Calculated properties

We ran GGA-PBEsol on Ti5Mo (Cmmm, orthorhombic) (remark: without LO-TO splitting) and found that its highest-frequency Γ mode without LO–TO splitting is 249 cm-1.
When BaAl2Ti2O8 (P-3, trigonal) is calculated with r²SCAN (remark: without LO-TO splitting), the highest-frequency Γ mode without LO–TO splitting is 1013 cm-1.
We ran r²SCAN+rVV10 on Pd3P2Se6S2 (P-3m1) (remark: without LO-TO splitting) and found that its highest-frequency Γ mode without LO–TO splitting is 700 cm-1.
When Ni2Co7 (Immm, orthorhombic) is calculated with EAM (force field) (remark: without LO-TO splitting), the highest-frequency Γ mode without LO–TO splitting is 312 cm-1.
We ran r²SCAN on La(H2PO2)3 (P-1) (remark: without LO-TO splitting) and found that its highest-frequency Γ mode without LO–TO splitting is 2482 cm-1.
We ran GGA-PBEsol on ordered CoGa0.2Al0.8 (P4/mmm, tetragonal) (remark: without LO-TO splitting) and found that its highest-frequency Γ mode without LO–TO splitting is 414 cm-1.
When LaCo3O6 (C2/m, monoclinic) is calculated with r²SCAN+U (remark: without LO-TO splitting), the highest-frequency Γ mode without LO–TO splitting is 657 cm-1.
When In2Al3As2Sb3 (R3m, rhombohedral) ((0001)-plane biaxial strain: -1.5%) is calculated with GGA-PBEsol (remark: without LO-TO splitting), the highest-frequency Γ mode without LO–TO splitting is 358 cm-1.